Calculated properties

HfFeSi3 (#38) | r2SCAN meta-GGA | cell volume: 292.2 Å³ | number of atoms in the cell: 20
Sr2RhIr (#8) | r2SCAN+rVV10 | cell volume: 261.1 Å³ | number of atoms in the cell: 8
Pb2Ge2Se2TeS (P4/mmm) | DFT (PBEsol) | cell volume: 206.8 Å³ | number of formula units Z: 1
CsAu3O4 (#12) | r2SCAN meta-GGA | cell volume (Z = 2): 359.8 Å³ | volume per atom: 22.49 Å³
BaSmCo2O5 (#123) | r2SCAN+U | cell volume: 116.2 Å³ | number of formula units Z: 1
AgCu(CN)2 (R-3m) | r2SCAN+rVV10 | cell volume (hexagonal axes, 18 atoms): 289.3 Å³ | volume per atom: 16.07 Å³
BeGePAs (#9) | HSE06 hybrid DFT | cell volume (16 atoms): 296.0 Å³
DyZnPO (#166) | HSE06 hybrid DFT | cell volume (hexagonal axes): 395.0 Å³ | number of formula units Z: 6